First-principles data

Crystal, Space group, System, Theory, Result
rhombohedral Ce3K3GeSe8, "R-3m, #166", -, r²SCAN+rVV10, magnetic moment 0.1 μB per atom
triclinic C15H9BrMnN3O3, "P-1, #2", -, r²SCAN+rVV10, nearest neighbours (N–H) 1.03 Å; nearest neighbours (C–H) 1.08 Å; nearest neighbours (C–O) 1.15 Å; nearest neighbours (C–N) 1.33 Å; nearest neighbours (Mn–C) 1.78 Å; nearest neighbours (H–Br) 2.27 Å
monoclinic calcium aluminum nitride (Ca3Al2N4), "C2/c, #15", "point defect Al(N), 8f lattice site located at 0.12, 0.32, 0.02", HSE06 hybrid DFT, transition level above valence band (+1/0) 1.81 eV; transition level below conduction band (+1/0) 1.94 eV; transition level above valence band (0/-1) 2.46 eV; transition level below conduction band (0/-1) 1.29 eV; transition level above valence band (-1/-2) 3.12 eV; transition level below conduction band (-1/-2) 0.63 eV
monoclinic barium uranium oxide (Ba3U4O12), "C2/m, #12", -, HSE06 hybrid DFT, computed band gap 2.3 eV